crystal  space group  system  theory  result
SrC2-II  C2/c  -  r2SCAN  C–C nearest-neighbor distance 1.25 angstrom; nearest-neighbour Sr–C distance 2.76 angstrom
Hf3RhPd2Ga3  P-6  -  r2SCAN  V_zz(Hf) 9.54 ×10²¹ V/m²; Hf quadrupolar asymmetry parameter η_Q 0.18; magnitude of the Hf quadrupole coupling constant 778 MHz; maximum hafnium nuclear quadrupole resonance (NQR) frequency 166 MHz; V_zz(Rh) 14.8 ×10²¹ V/m²; Rh quadrupolar asymmetry parameter η_Q 0.00
KTl2VCl6  R-3  -  r2SCAN+U+rVV10  occupation n_3p per K atom 6.0; potassium 3p band centre (filled states only, valence band top at zero) -12.22 eV; occupation n_6s per Tl atom 1.9; thallium 6s band centre (filled states only, valence band top at zero) -3.42 eV; occupation n_6p per Tl atom 0.7; occupation n_3d per V atom 3.4
MgZn6Ga2  Immm  neutral Ga vacancy, 27-atom cell, from the pure elements  PET-OMat-S (machine-learned potential)  energy of formation 0.18 eV